Computed values

Q: What does r2SCAN+rVV10 with dielectric-dependent hybrid r2SCAN band edges give for I-42d AgGaTe2(110) on P-4m2 CdZnTe2(112) [zincblende (110)], fit 2 (remark: not checked against measurements)?
A: The hole barrier from AgGaTe₂ into CdZnTe₂ is 0.30 eV and the electron barrier from CdZnTe₂ into AgGaTe₂ is -0.35 eV.

Task: estimate the r2SCAN+rVV10 with HSE06 band edges result for rhombohedral indium monoselenide (0001) with a magnesium stannide (111) overlayer.
Answer: hole barrier from Mg₂Sn into InSe 1.59 eV and electron barrier from InSe into Mg₂Sn 0.51 eV